With r²SCAN, we obtain for WAlGe (#43) a plasma frequency of 3.57 eV, a rms Fermi velocity of 4.05 ×10⁵ m/s, a resistivity times mean free path of 16.2 ×10⁻¹⁶ Ω m², a lowest plasma frequency of 3.42 eV, a highest plasma frequency of 3.67 eV and a resistivity times mean free path along best axis of 15.3 ×10⁻¹⁶ Ω m².
Calculations on Y$_{4}$RhTe$_{2}$Se (#10) with r2SCAN+rVV10 yield a plasma frequency of 2.71 eV, a rms Fermi velocity of 3.52 ×10⁵ m/s, a resistivity times mean free path of 24.8 ×10⁻¹⁶ Ω m², a lowest plasma frequency of 2.42 eV, a highest plasma frequency of 2.86 eV and a resistivity times mean free path along best axis of 22.5 ×10⁻¹⁶ Ω m².